Computed values

Crystal	Symmetry	Functional	Result
Ba2Sb2Te5	P21/c, #14	DFT-r2SCAN	cell volume V 1378 Å³; number of formula units Z 4
CoSn2	I4/mcm, #140	r²SCAN+rVV10	unit cell volume (12 atoms) 214.8 Å³; volume per atom 17.90 Å³
Ag3AuSe3	P-1, #2	DFT-r2SCAN	volume of the conventional unit cell (14 atoms) 317.9 Å³; volume per atom 22.71 Å³
TaAl6	C2/m	EAM (force field)	unit cell volume (Z = 2) 233.5 Å³
L12 FePt3	-	OFR2	cell volume V (Z = 1) 57.68 Å³; volume per atom 14.42 Å³
Cu6La12O25	C2, #5	r²SCAN+U	conventional cell volume 1150 Å³; number of formula units Z 2
CuMnNiO4	Imma, #74	DFT-r2SCAN	unit cell volume 277.5 Å³; number of formula units Z 4; volume per atom 9.910 Å³
C2PtSi2Sn	Imm2, #44	CHGNet 0.3.0 (machine-learned potential)	unit-cell volume 175.1 Å³; number of atoms in the cell 12